DFT results

## orthorhombic Cs₂LiAlBi₂ [Ibam]
r²SCAN+rVV10 shifted to the HSE06 gap results
computed absorption onset energy minus bandgap: 0.18 eV
direct-transition absorption onset at α = 10 × 10⁴ cm⁻¹: 1.95 eV
direct contribution to the absorption coefficient at 589 nm: 13 per μm
ideal solar cell efficiency for a 0.5 μm thick absorber with direct absorption only: 27.5 %

## tetragonal Ti₄MnCo [P4/mmm]
DFT-r2SCAN results
bare Drude plasma energy: 4.02 eV
smallest eigenvalue of the unscreened plasma frequency tensor: 3.02 eV
energy of the lowest-lying plasmon: 16.35 eV
solar absorptance at zero transmittance: 43 %
luminous transmittance of a 10 nm thick film: 20 %
width of the energy range where the principal components of Re ε differ in sign: 0.00 eV

## orthorhombic Cs₃AsO₄ [Pnma]
DFT-r2SCAN results
mean onsite force constant of the cesium atoms: 38 N/m
mean onsite force constant of the arsenic atoms: 760 N/m
mean onsite force constant of the oxygen atoms: 207 N/m

## Li2InI3 [P-4m2], at 4 GPa
BEEF-vdW results
atomic volume: 30 Å³/atom